{"compound": "Sr2MgZn4Ge3", "space_group": "P-4m2", "method": "r2SCAN", "strontium electric field gradient (Vzz) [×10²¹ V/m²]": -3.11, "ηQ(Sr)": 0.86, "magnitude of e²qQ/h at the Sr site [MHz]": 22.9, "highest pure quadrupole resonance frequency of strontium [MHz]": 3.58, "magnesium electric field gradient (Vzz) [×10²¹ V/m²]": -1.84, "ηQ(Mg)": 0.00}
{"compound": "Lu3PBi2", "space_group": "P-3m1, #164", "system": "using the Y3PBi2 cell parameters", "method": "r2SCAN", "mean NN distance [Å]": 3.010, "average distance from the Lu site to its 6 nearest neighbors [Å]": 3.054}
{"compound": "Zr8Al", "space_group": "I4/mmm", "method": "r2SCAN", "C11 [GPa]": 150, "C12 [GPa]": 64.1, "C13 [GPa]": 74.9, "C33 [GPa]": 123, "C44 [GPa]": 55.5, "C66 [GPa]": 27.6}
{"compound": "AlAsO4", "space_group": "C2221", "method": "r2SCAN", "bulk modulus K [GPa]": 15, "lab value": "AlAsO4 (trigonal, P3121): bulk modulus 36 GPa"}
{"compound": "alpha-BBO (barium metaborate)", "system": "(10-17) surface plane, O termination above O (out of BO), B, BaO2, B (out of BO) and 2 O, from the bulk band edges", "method": "HSE06", "E_vac − E_VBM [eV]": 7.61}
{"compound": "ScLa3Se6", "space_group": "Pnnm, #58", "method": "r2SCAN", "r2SCAN Eg w/o SOC [eV]": 0.58}
{"compound": "VRu2WC4", "space_group": "Pmm2, #25", "method": "PBEsol", "remark": "without LO-TO splitting", "ω_max(Γ) [cm-1]": 770}
{"compound": "Co6Mn5Sb", "space_group": "Immm, #71", "method": "r2SCAN", "occupation n_5p per Sb atom": 3.7, "occupied Sb 5p band centre relative to EF [eV]": -5.08}
{"compound": "CoW3B3 (130) surface", "space_group": "Cmcm, #63", "system": "NSP calculation", "method": "r2SCAN", "work function Φ [eV]": 4.88}
{"compound": "TiScNO2", "space_group": "I2_12_12_1, #24", "system": "using the YTiNO2 cell parameters", "method": "HSE06", "theoretical lowest direct bandgap [eV]": 2.962}
{"compound": "Cu2CdTe3O8Cl2", "space_group": "P2/c", "method": "r2SCAN+U+rVV10", "V/N [Å³/atom]": 16.4}
{"compound": "SnMgP14", "space_group": "Pnma, #62", "method": "r2SCAN", "average QTAIM charge of Mg [e]": 1.62, "average QTAIM charge of Sn [e]": 0.80, "average QTAIM charge of P [e]": -0.17}
{"compound": "Al2IrLi", "space_group": "Fm-3m, #225", "method": "r2SCAN", "calculated density [g/cc]": 7.78, "energy relative to competing phases [meV per atom]": -30, "cohesive energy Ec [eV per atom]": 4.75, "DOS at EF [per eV per atom]": 0.37}
{"compound": "Si(110)/Si3Ge(112) [diamond structure (110)] heterojunction", "method": "r2SCAN+rVV10 with HSE06 band edges", "remark": "not checked against measurements", "valence band offset (film relative to the substrate) [eV]": -0.28, "conduction band offset (film relative to the substrate) [eV]": 0.01, "lab value": "the interface of Si with Si0.75Ge0.25: conduction band offset 0 eV (in size, film, strained, on unstrained Si (y = 0), error 60 meV, in situ x-ray photoemission); the interface of Si0.75Ge0.25 with Si: valence band offset 0.13 eV (Si0.75Ge0.25's edge is the higher)"}
{"compound": "Hf2Ru3Ga2", "space_group": "C2/m", "method": "r2SCAN", "hafnium 5d density of states at the Fermi energy per eV per hafnium atom": 0.28, "ruthenium 4d density of states at the Fermi energy per eV per ruthenium atom": 0.68, "gallium 4s density of states at the Fermi energy per eV per gallium atom": 0.050, "gallium 4p density of states at the Fermi energy per eV per gallium atom": 0.31}
{"compound": "PtRuCaSi2", "space_group": "I-4m2, #119", "method": "r2SCAN", "lowest ω_opt(Γ) (< 0 if imaginary) [cm-1]": 144.7}